Calculated properties

alpha-samarium metaborate | r2SCAN meta-GGA | rms vibrational amplitude of O in the a direction at 298 K: 0.090 Å | O rms displacement from equilibrium along b, ⟨u_b²⟩^(1/2), at 298 K: 0.084 Å | root mean square atomic displacement (O, ∥ c, 298 K): 0.097 Å
tetragonal AgAu₄Zn₁₅ (P4/mmm) | r2SCAN meta-GGA | ε_2 at 0.5 eV excluding the intraband (Drude) term: 62 | ε_2 at 0.75 eV excluding the intraband (Drude) term: 44 | ε_2 at 1 eV excluding the intraband (Drude) term: 46 | ε_2 at 1.25 eV excluding the intraband (Drude) term: 36 | ε_2 at 1.5 eV excluding the intraband (Drude) term: 28 | ε_2 at 2 eV excluding the intraband (Drude) term: 14
Zr5Si2Bi (I4/mcm) | r2SCAN meta-GGA | total magnetic moment per atom: 0.00 μ_B/atom
cubic Fr₂KCeF₆ (Fm3̄m) | r2SCAN+U | size of the spin moment per cerium atom with spin-orbit interaction included: 0.92 μB | total spin magnetic moment with spin-orbit coupling: 0.99 μB per formula unit
monoclinic La₃SbBiAs (C2/c), at 0.5 GPa | PET-MAD-S 1.6 (machine-learned potential) | lowest ω_opt(Γ) (< 0 if imaginary): 63.28 cm-1
SrCdSn (P63mc) | r2SCAN+rVV10 | volumetric mass density: 6.16 g/cc | signed distance to the hull of all other phases (positive above): -49 meV per atom | cohesive energy: 2.89 eV atom⁻¹ | total density of states (TDOS) at E_F: 0.06 per eV per atom
orthorhombic Sc₆Ni₂Al (Immm) | r2SCAN meta-GGA | bare plasma frequency ω_pl: 1.48 eV | v_F,rms: 1.43 ×10⁵ m/s | ρ_0λ product: 36.0 ×10⁻¹⁶ Ω m² | ω_p,min: 1.22 eV | maximum plasma frequency: 1.84 eV | ρ × λ (best axis): 25.2 ×10⁻¹⁶ Ω m²
Cd2Zn3S2Se3 (Imm2) | DD-PBE0 | computed energy gap: 2.04 eV
cubic HfFe (Pm3̄m) | r2SCAN meta-GGA (remark: The state that began with all its spins parallel has lost its moments, and lies 14 meV per spin above this order in r2SCAN, which is far less than parallel spins do in the model. So its spins don't follow the model, and none of these values can be relied on) | minimum magnon velocity v_min: 38 km s⁻¹
rhombohedral Ra₄SrZr₅O₁₅ (R3̄m) | HSE06 hybrid DFT | computed E_g^SOC: 4.68 eV
rhombohedral K₂NpTa₃O₁₂ (R3̄m), 237Np Mössbauer parameters | r2SCAN meta-GGA | Np Mössbauer shift δ (w.r.t. NpAl₂): -83 mm/s | Np quadrupole coupling constant: 0.81 mm/s | electric field gradient (EFG) V_zz at neptunium nuclei: 0.41 ×10²¹ V/m² | asymmetry parameter of the electric field gradient at Np: 0.00
Ba3HfF10 (Cmcm), O on F's site, site 8g at 0.16 0.6 0.25 | HSE06 hybrid DFT | (+2/+1) level relative to the valence band maximum: 1.23 eV | (+2/+1) level's depth below the conduction band minimum: 7.72 eV | (+1/0) level relative to the valence band maximum: 2.31 eV | (+1/0) level's depth below the conduction band minimum: 6.65 eV | (0/-1) level relative to the valence band maximum: 4.11 eV | (0/-1) level's depth below the conduction band minimum: 4.85 eV
tetragonal Hf₄MnPd₃ (P4/mmm) | r2SCAN meta-GGA | total magnetic moment per atom: 0.00 μ_B/atom
orthorhombic Ca₂MnAs₂ (Ibam) | r2SCAN meta-GGA | hole effective mass along the b axis: 0.62 m₀ | m_h* along a: 2.5 m₀ | m_h* (∥ c): 2.7 m₀
tetragonal Na₂VI₄ (I4₁/amd) | r2SCAN+U+rVV10 | enthalpy of formation: -1.11 eV atom⁻¹
orthorhombic Ba₂CaBi₂ (Cmc2₁), La(Ba), site 4a at 0 0.04 0 | HSE06 hybrid DFT | (+1/0) level relative to the valence band maximum: 1.34 eV | (+1/0) level's depth below the conduction band minimum: 0.02 eV
orthorhombic Zr₃ZnO (110) surface (Cmcm), 12.9 Å film | BEEF-vdW | work function φ: 3.62 eV
tetragonal SbGaO₂S (P4mm) | DD-PBE0 | computed energy gap: 1.65 eV
tetragonal LiBaMgGaSiN₄ (P4₂) | r2SCAN+rVV10 | average volume per atom: 12.4 Å3/atom
Nb5Si2As (I4/mcm), (213) surface | r2SCAN+rVV10 | surface energy: 2.37 J m⁻²
Cs3RbCu2P2 (Pm), As substituting for P (10-fold site), 1 in 8 | SevenNet-0 (machine-learned potential) (remark: doubtful: it relaxed to a cell whose proportions differ from the given one's by over 8%) | substitution energy E_sub: -0.14 eV
monoclinic Sc₂AlN₃ (C2/m), +0.75% shear strain between [010] and [100] | PET-MAD-S 1.6 (machine-learned potential) | lowest ω_opt(Γ) (< 0 if imaginary): 106.7 cm-1
tetragonal Rb₂KPaF₈ (I4̄m2) | r2SCAN meta-GGA | electric field gradient (EFG) V_zz at fluorine nuclei: 5.02 ×10²¹ V/m² | asymmetry parameter of the electric field gradient at F: 0.03
tetragonal Pd₂Pt₉Ag (P4/mmm) | r2SCAN meta-GGA | stiffness coefficient c11: 294 GPa | stiffness coefficient c12: 208 GPa | stiffness coefficient c13: 212 GPa | stiffness coefficient c33: 301 GPa | stiffness coefficient c44: 84.3 GPa | stiffness coefficient c66: 86.3 GPa